Na2TlLaF8 in Pmmm by HSE06 => theoretical smallest valence-to-conduction band separation at the same k-point 5.10 eV, theoretical band gap with SOC 5.01 eV, theoretical E<sub>g</sub>^dir (with SOC) 5.07 eV
tetragonal Al5 Sc1 Y4 in P4/mmm, #123 by r2SCAN => unscreened plasma frequency 3.36 eV, RMS Fermi velocity 5.20 ×10⁵ m/s, λ × ρ<sub>0</sub> 24.3 ×10⁻¹⁶ Ω m², lowest free-carrier plasma energy 2.83 eV, largest principal value of ω<sub>p</sub> 3.59 eV, ρ<sub>0λ</sub> along the best axis 21.4 ×10⁻¹⁶ Ω m²